{"formula": "Bi2Sr6SbN", "sg": "No. 14", "xc": "r2SCAN+rVV10", "⟨q_Bader⟩(Sr) [e]": 1.36, "⟨q_Bader⟩(Bi) [e]": -2.03, "⟨q_Bader⟩(Sb) [e]": -2.05, "⟨q_Bader⟩(N) [e]": -2.08}
{"formula": "Mo2TaTe6", "sg": "No. 12", "xc": "r2SCAN+rVV10", "⟨q_Bader⟩(Ta) [e]": 1.13, "⟨q_Bader⟩(Mo) [e]": 0.64, "⟨q_Bader⟩(Te) [e]": -0.40}
{"formula": "Bi4Pt2Pd", "sg": "No. 12", "xc": "r2SCAN+rVV10", "⟨q_Bader⟩(Pd) [e]": -0.36, "⟨q_Bader⟩(Pt) [e]": -0.85, "⟨q_Bader⟩(Bi) [e]": 0.52}
{"formula": "Cr2MnNa3Se6", "sg": "No. 12", "xc": "DFT (r2SCAN)", "⟨q_Bader⟩(Na) [e]": 0.85, "⟨q_Bader⟩(Mn) [e]": 1.22, "⟨q_Bader⟩(Cr) [e]": 1.29, "⟨q_Bader⟩(Se) [e]": -1.06}
{"formula": "In3AgSc6", "sg": "No. 11", "xc": "DFT (r2SCAN)", "⟨q_Bader⟩(Sc) [e]": 1.25, "⟨q_Bader⟩(Ag) [e]": -2.19, "⟨q_Bader⟩(In) [e]": -1.77}
{"formula": "Cu4PdNb", "sg": "No. 216", "xc": "DFT (r2SCAN)", "⟨q_Bader⟩(Nb) [e]": 1.33, "⟨q_Bader⟩(Pd) [e]": -0.57, "⟨q_Bader⟩(Cu) [e]": -0.19}
{"formula": "AuCeGe", "sg": "No. 194", "xc": "DFT (r2SCAN)", "⟨q_Bader⟩(Ce) [e]": 1.64, "⟨q_Bader⟩(Au) [e]": -1.05, "⟨q_Bader⟩(Ge) [e]": -0.59}
{"formula": "C10H5ClO3", "sg": "P-1", "xc": "r2SCAN+rVV10", "⟨q_Bader⟩(C) [e]": 0.31, "⟨q_Bader⟩(H) [e]": 0.13, "⟨q_Bader⟩(O) [e]": -1.19, "⟨q_Bader⟩(Cl) [e]": -0.25}
{"formula": "Sn2AuSe4", "sg": "No. 9", "xc": "r2SCAN+rVV10", "⟨q_Bader⟩(Au) [e]": 0.07, "⟨q_Bader⟩(Sn) [e]": 1.18, "⟨q_Bader⟩(Se) [e]": -0.61}
{"formula": "C14H20N2O", "sg": "P-1", "xc": "r2SCAN+rVV10", "⟨q_Bader⟩(C) [e]": 0.18, "⟨q_Bader⟩(H) [e]": 0.02, "⟨q_Bader⟩(O) [e]": -1.25, "⟨q_Bader⟩(N) [e]": -0.80}
{"formula": "Ga3Ti4Y2N3", "sg": "No. 15", "xc": "DFT (r2SCAN)", "⟨q_Bader⟩(Y) [e]": 1.65, "⟨q_Bader⟩(Ti) [e]": 1.45, "⟨q_Bader⟩(Ga) [e]": -1.11, "⟨q_Bader⟩(N) [e]": -1.92}
{"formula": "Zn3Pr", "sg": "No. 62", "xc": "DFT (r2SCAN)", "⟨q_Bader⟩(Pr) [e]": 1.38, "⟨q_Bader⟩(Zn) [e]": -0.46}
{"formula": "Ti2Fe2CoRhGa2", "sg": "P-4m2", "xc": "DFT (r2SCAN)", "⟨q_Bader⟩(Ti) [e]": 1.39, "⟨q_Bader⟩(Fe) [e]": -0.46, "⟨q_Bader⟩(Co) [e]": -0.79, "⟨q_Bader⟩(Rh) [e]": -1.23, "⟨q_Bader⟩(Ga) [e]": 0.08}
{"formula": "C32H30O8S2", "sg": "No. 2", "xc": "r2SCAN+rVV10", "⟨q_Bader⟩(C) [e]": 0.18, "⟨q_Bader⟩(H) [e]": 0.14, "⟨q_Bader⟩(O) [e]": -1.25, "⟨q_Bader⟩(S) [e]": 0.04}
{"formula": "YRh3", "sg": "P63/mmc", "xc": "DFT (r2SCAN)", "⟨q_Bader⟩(Y) [e]": 1.74, "⟨q_Bader⟩(Rh) [e]": -0.58}
{"formula": "In2Ag6Mg3", "sg": "No. 12", "xc": "DFT (r2SCAN)", "⟨q_Bader⟩(Mg) [e]": 1.54, "⟨q_Bader⟩(Ag) [e]": -0.74, "⟨q_Bader⟩(In) [e]": -0.11}